Calculated properties

LaCu3Ti4O12 (Im-3)
functional: r²SCAN+U
Vzz at the La nucleus: 0.00 ×10²¹ V/m²
Vzz at the Cu nucleus: -5.51 ×10²¹ V/m²
EFG asymmetry parameter η at the Cu site: 0.25
Cu NQCC (absolute value): 29.3 MHz
highest ν_NQR(Cu): 14.8 MHz
Vzz at the Ti nucleus: -0.81 ×10²¹ V/m²

Y4ZrZn5 (P4/mmm)
functional: r2SCAN meta-GGA
Vzz at the Zr nucleus: 4.79 ×10²¹ V/m²
EFG asymmetry parameter η at the Zr site: 0.00
Zr NQCC (absolute value): 20.4 MHz
highest ν_NQR(Zr): 6.12 MHz